Computed values

Within r2SCANh, Ga15Sn8IrO40 [Pm] is found to have a magnetic moment of 0.00 μB/formula unit.
Bi2Te2S [C2/m] was studied in r2SCAN+rVV10, where its magnetic moment equals 0.00 μB per formula unit.
Within r2SCAN+U, the silver nickel platinum oxide AgNiPtO4 [Imma] is found to have a net magnetic moment per f.u. of 1.00 Bohr magnetons.
Within r2SCAN meta-GGA, MnS [P63/mmc] is found to have a net magnetic moment of 0.00 μB/formula unit.
Within r2SCAN meta-GGA, the lanthanum manganese platinum phosphide La2MnPt7P3 [I-4m2] is found to have a net magnetic moment of 0.00 μB/formula unit.
Within r2SCAN meta-GGA, Ca2Mg2Zn15 [R-3m] is found to have a net magnetic moment of 0.00 μB per formula unit.
Fe2ReAl [Fm-3m] was studied in r2SCAN meta-GGA, where its total spin moment equals 0.00 μB/formula unit.
Within r2SCAN+rVV10, Cu5Co3 intermetallic [Im-3m] (remark: another spin order may be lower) is found to have a total magnetic moment of 5.62 μB per formula unit.
TiAg2Al intermetallic [P4/mmm] was studied in DFT-LDA, where its total spin moment equals 0.00 μB per formula unit.
KAgReBr6 [P312] was studied in TM (remark: another spin order may be lower), where its magnetic moment equals 3.00 μB/formula unit.
Within optB88-vdW, La3Mn2N3P2 [I4/mmm] (remark: another spin order may be lower) is found to have a total magnetic moment per formula unit of 3.32 μB.
Mn2STe [I-42d] was studied in TASK (remark: not the ground state), where its total magnetic moment equals 10.00 μB per formula unit.
the thallium manganese chloride Tl3Mn2Cl7 [I4/mmm] was studied in r2SCAN+U+rVV10, where its magnetic moment per formula unit equals 0.00 μB.
L12 Pd3Fe [Pm-3m] was studied in WC, where its total magnetic moment equals 4.32 μB per formula unit.
Within r2SCAN+rVV10, Hg2Zn2(SO4)3 [C2/c] is found to have a total spin moment per formula unit of 0.00 μB.
Within r2SCAN meta-GGA, EuScAs [I4/mmm] is found to have a magnetic moment of 8.10 μB/formula unit.
Within PBE0, Ba4CaSnSi8B4O28 [Fmm2] is found to have a magnetic moment of 0.00 μB/formula unit.
Ag7InP8N16 [P-4] was studied in r2SCANh, where its total magnetic moment equals 0.00 μB/formula unit.
Within PBEsol+SOC, the sodium rhenium fluoride NaReF6 [Fm-3m] (remark: other calculations of this phase find no net moment) is found to have a total spin moment per formula unit of 1.85 μB.
Within r2SCAN meta-GGA, L12 NiPt3 (remark: not the ground state; doubtful) is found to have a magnetic moment of 1.77 μB per formula unit.
Within DFT (PBE), Ti8BiO7 [Cmmm] is found to have a net moment of 0.60 μB/formula unit.
the mercury beryllium telluride Hg2BeTe3 [Cc] was studied in r2SCAN+rVV10, where its net magnetic moment equals 0.00 μB per formula unit.
DyNiSb2 [P4/nmm] was studied in r2SCAN meta-GGA (remark: other calculations of this phase find no net moment), where its magnetic moment equals 4.65 μB per formula unit.
RbKSi6As6 [Cm] was studied in r2SCAN+rVV10, where its magnetic moment equals 0.00 μB/formula unit.
Within r2SCAN+rVV10, Bi2FeAlO6 [Pmm2] (remark: not the ground state) is found to have a net moment of 5.00 μB/formula unit.
DyAgSb2 [P4/nmm] was studied in r2SCAN meta-GGA (remark: 4f moments left out), where its magnetic moment equals 0.00 μB/formula unit.
Within r2SCAN meta-GGA, the cerium nickel silicide Ce3Ni6Si2 [Im-3m] is found to have a net moment of 2.99 μB/formula unit.
the calcium aluminum oxide Ca3AlO [Pm-3m] was studied in DFT (PBEsol), where its total magnetic moment per formula unit equals 0.46 μB.
Within r2SCAN+U, the scandium titanium oxide ScTi3O6 [Cmmm] is found to have a magnetic moment of 0.00 μB/formula unit.
the strontium niobium oxide Sr2NbO4 [Cmce] was studied in r2SCAN+rVV10, where its net moment per formula unit equals 0.00 μB.
Within vdW-DF-cx, Yb2CdS4 [Fd-3m] (remark: in its own antiferromagnetic order) is found to have a magnetic moment of 0.00 μB/formula unit.
Within r2SCAN+rVV10, PtWSe4 [P312] is found to have a total magnetic moment per formula unit of 0.00 μB.